Computed values

Task: estimate the DFT-PBEsol result for tetragonal Tl$_{2}$PbBr$_{4}$ in I$\bar{4}$2d, #122.
Answer: volume of the unit cell 859.6 Å³ and number of atoms in the cell 28

Q: What does DFT-r2SCAN give for Hf2CoB2 in Cmmm?
A: The volume of the conventional unit cell is 124.3 Å³, the number of atoms in the cell is 10 and the volume per atom is 12.43 Å³.

Task: estimate the mBEEF result for LiZrPdTl in P-43m.
Answer: unit cell volume 282.1 Å³ and number of formula units Z 4

Q: What does r²SCAN+SOC give for hexagonal Ti$_{2}$RhPtGa$_{2}$ in P$\bar{6}$m2, #187?
A: The unit cell volume is 88.89 Å³ and the number of atoms in the cell is 6.

Task: estimate the DFT-r2SCAN result for monoclinic ZnTiV$_{2}$O$_{8}$ in C2/m, #12.
Answer: unit cell volume 290.9 Å³ and number of atoms in the cell 24

Q: What does DFT-PBEsol give for orthorhombic InAl$_{3}$N$_{2}$Sb$_{2}$ in Cmm2, #35?
A: The volume of the unit cell (16 atoms) is 310.0 Å³.

Q: What does SCAN give for cubic ThSc$_{3}$As$_{4}$ in Pm$\bar{3}$m, #221?
A: The unit cell volume (8 atoms) is 182.2 Å³ and the volume per atom is 22.78 Å³.

Task: estimate the DFT-r2SCAN result for Cu2Al2Te3Se in C2.
Answer: unit cell volume (16 atoms) 413.9 Å³ and volume per atom 25.87 Å³

Task: estimate the DFT-HSE06 result for Ta4NbMoC3 in P3m1.
Answer: unit cell volume (Z = 1) 121.6 Å³

Task: estimate the DFT-r2SCAN result for cubic Pb$_{4}$TeSe$_{3}$ in Pm$\bar{3}$m, #221.
Answer: unit-cell volume 247.8 Å³ and number of formula units Z 1

Task: estimate the r²SCAN+D4 result for BeO2 in Pa-3.
Answer: volume of the conventional unit cell 77.90 Å³ and number of formula units Z 4

Task: estimate the PET-OMAD-S (machine-learned potential) result for rhombohedral CuVN$_{2}$ in R$\bar{3}$m, #166.
Answer: unit-cell volume (hexagonal axes) 106.5 Å³, number of formula units Z 3 and volume per atom 8.876 Å³

Task: estimate the DFT-r2SCAN result for monoclinic Sc$_{4}$FeCoSi$_{2}$Ge$_{2}$ in Cm, #8.
Answer: cell volume V (Z = 2) 327.9 Å³

Q: What does DFT-r2SCAN give for trigonal Nb$_{3}$VSn$_{2}$C$_{2}$ in P3m1, #156?
A: The conventional cell volume is 122.6 Å³ and the number of atoms in the cell is 8.

Task: estimate the PET-MAD-S 1.6 (machine-learned potential) result for orthorhombic Cd$_{6}$MgZnS$_{6}$Se$_{2}$ in Fmm2, #42.
Answer: volume of the conventional unit cell (64 atoms) 1600 Å³ and volume per atom 25.00 Å³

Q: What does DFT-r2SCAN give for CdF2 in Pnma?
A: The cell volume is 144.8 Å³ and the number of formula units Z is 4.

Q: What does r²SCAN+U give for monoclinic Ba$_{6}$La$_{2}$Co$_{4}$O$_{15}$ in Cc, #9?
A: The volume of the unit cell is 1726 Å³ and the number of formula units Z is 4.

Task: estimate the MACE-MPA-0 (machine-learned potential) result for rhombohedral InGaO$_{3}$ in R$\bar{3}$, #148.
Answer: volume of the conventional unit cell (hexagonal axes) 346.2 Å³ and number of atoms in the cell 30

Q: What does TM give for cubic YZrIn$_{2}$ in Fm$\bar{3}$m, #225?
A: The unit cell volume is 377.3 Å³, the number of formula units Z is 4 and the volume per atom is 23.58 Å³.

Q: What does optPBE-vdW give for monoclinic Sn$_{2}$NbTe$_{6}$ in C2/m, #12?
A: The volume of the conventional unit cell is 577.3 Å³ and the number of formula units Z is 2.

Task: estimate the MACE-MPA-0 (machine-learned potential) result for La3CBi in Pm-3m.
Answer: unit cell volume 137.9 Å³ and number of formula units Z 1

Q: What does MACE-MPA-0 (machine-learned potential) give for orthorhombic Sr$_{2}$HfPbO$_{6}$ in Pmm2, #25?
A: The volume of the unit cell is 150.8 Å³ and the number of formula units Z is 1.

Q: What does PET-OMat-S (machine-learned potential) give for FeAl5Cd in Ama2?
A: The unit cell volume is 449.7 Å³ and the number of formula units Z is 4.

Task: estimate the DFT-PBEsol result for orthorhombic Ni$_{2}$SbAsO$_{8}$ in Imm2, #44.
Answer: volume of the unit cell (24 atoms) 236.3 Å³

Q: What does DFT-PBEsol give for tetragonal Cu$_{2}$PdAuSn$_{2}$ in P4/nmm, #129?
A: The unit cell volume is 203.9 Å³ and the number of atoms in the cell is 12.

Task: estimate the PET-OMAD-S (machine-learned potential) result for cubic Zn$_{6}$SnO$_{8}$ in Fm$\bar{3}$m, #225.
Answer: volume of the conventional unit cell (Z = 4) 638.7 Å³

Q: What does r²SCAN+D4 give for spinel tricobalt tetrasulfide?
A: The unit cell volume is 832.2 Å³ and the number of formula units Z is 8.

Task: estimate the MACE-MPA-0+D3(BJ) (machine-learned potential) result for trigonal Nb$_{3}$SBr$_{7}$ in P3m1, #156.
Answer: unit cell volume 286.3 Å³ and number of formula units Z 1

Task: estimate the MACE-MPA-0 (machine-learned potential) result for orthorhombic SrPbRu$_{2}$O$_{6}$ in Imm2, #44.
Answer: unit cell volume 254.2 Å³, number of formula units Z 2 and volume per atom 12.71 Å³

Task: estimate the PBE+U result for CaFe2O4-type CaV$_{2}$O$_{4}$.
Answer: unit cell volume (Z = 4) 311.1 Å³

Q: What does DFT-r2SCAN give for cubic CaY$_{3}$CO$_{3}$ in Pm$\bar{3}$m, #221?
A: The cell volume is 115.9 Å³ and the number of formula units Z is 1.

Q: What does DFT-r2SCAN give for tetragonal Mg$_{4}$Pd$_{5}$In in P4/mmm, #123?
A: The unit cell volume is 160.8 Å³ and the number of formula units Z is 1.